Computed values

Calculations on cubic ZrTi3N4 in Pm-3m with DFT (PBE) yield a unit-cell volume of 82.66 Å³, a number of formula units Z of 1 and a volume per atom of 10.33 Å³.
With r2SCAN+rVV10, we obtain for triclinic (C4H4N2)(I2) in P-1 a unit cell volume of 197.5 Å³, a number of atoms in the cell of 12 and a volume per atom of 16.46 Å³.
With DFT (PBEsol), we obtain for Pb2Si in Fm-3m a unit-cell volume (Z = 4) of 340.1 Å³.
With PET-OMat-S (machine-learned potential), we obtain for trigonal Li2CaAg3 in P-3m1 a cell volume V (Z = 1) of 121.0 Å³.
Calculations on Heusler MnNi2Sb in Fm-3m with DFT-LDA yield a conventional cell volume of 208.1 Å³ and a number of formula units Z of 4.
With GFN1-xTB (tight binding), we obtain for monoclinic C2GeSi5 in Cm a unit cell volume of 258.2 Å³ and a number of atoms in the cell of 16.
With DFT-LDA, we obtain for hexagonal NbMo2PtS8 in P-6m2 a unit cell volume of 207.3 Å³, a number of atoms in the cell of 12 and a volume per atom of 17.27 Å³.
Calculations on rhombohedral Ni2CuSn4 in R-3m with HSE06 hybrid DFT yield a volume of the conventional unit cell (hexagonal axes, 21 atoms) of 391.0 Å³.